Simulation summary

Task: estimate the r2SCAN result for Sr3OSe2 (P-3m1).
Answer: volume of the conventional unit cell 154.8 Å³, number of atoms in the cell 6 and volume per atom 25.81 Å³

Task: estimate the r²SCAN+rVV10 result for Cu<sub>3</sub>O<sub>4</sub>Sn (P-1, no. 2).
Answer: cell volume 195.0 Å³ and number of formula units Z 2

Task: estimate the PBEsol result for Cd<sub>2</sub>SeTe (R-3m, no. 166).
Answer: unit cell volume (hexagonal axes) 297.6 Å³ and number of formula units Z 3

Q: What does SevenNet-l3i5 (machine-learned potential) give for Sc4Pd2AgIn (C2/m)?
A: The unit cell volume (16 atoms) is 318.7 Å³.

Task: estimate the PET-OMat-S (machine-learned potential) result for Al<sub>3</sub>CrO<sub>6</sub> (R3, no. 146).
Answer: unit cell volume (hexagonal axes, 30 atoms) 274.0 Å³

Task: estimate the rev-vdW-DF2 result for La<sub>2</sub>PtTe (R-3m, no. 166).
Answer: unit-cell volume (hexagonal axes, 12 atoms) 376.3 Å³ and volume per atom 31.36 Å³

Task: estimate the HSE06 result for AlCuHgSe<sub>4</sub>Zn (I-4, no. 82).
Answer: volume of the unit cell 381.9 Å³ and number of formula units Z 2

Q: What does r2SCAN give for HfMo<sub>2</sub>Si<sub>4</sub>Ti (C2/m, no. 12)?
A: The unit-cell volume (16 atoms) is 244.9 Å³.

Task: estimate the PBEsol+D3 result for MgCdSe2 (I-42d).
Answer: conventional cell volume 430.9 Å³, number of formula units Z 4 and volume per atom 26.93 Å³

Task: estimate the PBEsol result for AlIn<sub>2</sub>Se<sub>4</sub> (I-4, no. 82).
Answer: volume of the conventional unit cell 395.1 Å³, number of atoms in the cell 14 and volume per atom 28.22 Å³

Q: What does MACE-MPA-0 (machine-learned potential) give for Ca<sub>3</sub>O<sub>14</sub>Sc<sub>3</sub>Sn<sub>2</sub>Ta (P321, no. 150)?
A: The unit cell volume is 331.8 Å³, the number of formula units Z is 1 and the volume per atom is 14.43 Å³.

Task: estimate the PBEsol result for AlInN<sub>3</sub>Y (C2/m, no. 12).
Answer: unit cell volume 280.6 Å³ and number of formula units Z 4

Q: What does CHGNet 0.3.0+D3(BJ) (machine-learned potential) give for InS (R3m, no. 160)?
A: The unit cell volume (hexagonal axes) is 313.7 Å³ and the number of formula units Z is 6.

Q: What does SevenNet-0+D3(BJ) (machine-learned potential) give for KLiMn3O6 (C2)?
A: The unit cell volume (Z = 2) is 270.6 Å³.

Task: estimate the EAM (force field) result for Al<sub>3</sub>Cu<sub>2</sub> (P-3m1, no. 164).
Answer: unit cell volume 79.78 Å³ and number of atoms in the cell 5

Q: What does MACE-MPA-0 (machine-learned potential) give for CsRb3RhO4 (Cm)?
A: The volume of the conventional unit cell is 418.9 Å³ and the number of formula units Z is 2.

Q: What does r2SCAN give for GaLi (Fd-3m, no. 227)?
A: The volume of the unit cell (Z = 8) is 235.0 Å³.

Task: estimate the PET-OMAD-S (machine-learned potential) result for AgAuRb<sub>2</sub>Te<sub>2</sub> (C2/m, no. 12).
Answer: cell volume V 478.2 Å³ and number of atoms in the cell 12

Task: estimate the LAK result for CoGa<sub>3</sub>La (I4mm, no. 107).
Answer: unit cell volume 196.1 Å³ and number of formula units Z 2

Q: What does r²SCAN+SOC give for Ba4SSe3 (Pmmm)?
A: The cell volume (8 atoms) is 286.5 Å³.

Q: What does PBE+D3(BJ) give for N<sub>3</sub>NaSi<sub>2</sub> (Cmc2<sub>1</sub>, no. 36)?
A: The unit cell volume (24 atoms) is 254.0 Å³ and the volume per atom is 10.58 Å³.

Q: What does r2SCAN give for Co<sub>2</sub>Ni<sub>3</sub>Pt<sub>2</sub> (C2/m, no. 12)?
A: The cell volume (Z = 2) is 170.1 Å³.

Q: What does PBEsol give for C<sub>2</sub>SSeY<sub>4</sub> (R3m, no. 160)?
A: The unit cell volume (hexagonal axes, 48 atoms) is 915.7 Å³.

Q: What does PET-OMAD-S (machine-learned potential) give for Ti2TaNbMo2Si12 (C2)?
A: The conventional cell volume (36 atoms) is 496.0 Å³ and the volume per atom is 13.78 Å³.

Task: estimate the HISS result for Rb2YH5 (I4mm).
Answer: volume of the conventional unit cell 534.3 Å³ and number of formula units Z 2

Q: What does r²SCAN+rVV10 give for H<sub>6</sub>IrK<sub>2</sub>Tl (Fm-3m, no. 225)?
A: The volume of the conventional unit cell (Z = 4) is 549.2 Å³.

Task: estimate the optB88-vdW result for CaS<sub>3</sub> (P-42<sub>1</sub>m, no. 113).
Answer: unit cell volume (Z = 2) 163.0 Å³ and volume per atom 20.37 Å³

Q: What does PBEsol give for CdHgSTe (R3m, no. 160)?
A: The volume of the unit cell (hexagonal axes) is 356.2 Å³ and the number of formula units Z is 3.

Q: What does r²SCAN+rVV10 give for SrMnSi (P4/nmm)?
A: The conventional cell volume is 138.8 Å³ and the number of atoms in the cell is 6.

Q: What does PBEsol give for MgSrAu2Zn2 (P-3m1)?
A: The cell volume V is 123.5 Å³, the number of atoms in the cell is 6 and the volume per atom is 20.59 Å³.

Q: What does r²SCAN+U give for Bi<sub>2</sub>FeNiO<sub>6</sub> (Pc, no. 7)?
A: The conventional cell volume (Z = 2) is 242.4 Å³.

Task: estimate the LDA result for rutile-type O<sub>2</sub>Si.
Answer: unit cell volume (6 atoms) 46.03 Å³ and volume per atom 7.672 Å³